{"compound": "ordered Hf0.5Zr0.5O2 (102)", "space_group": "P2_1", "method": "r²SCAN", "remark": "with the H2O split", "adsorption energy of H2O on a metal or metalloid ion [eV]": -1.53, "adsorption energy of H2O on a metal or metalloid ion less that of NH3 [eV]": -0.02}